compound; symmetry; case; functional; HSE06 exfoliation energy without dispersion correction [meV/Å^2]
monoclinic P2S3; P2_1/c, No. 14; scheme: MBD, parts: layers; HSE06 without dispersion (on r²SCAN+rVV10's structures); -2.7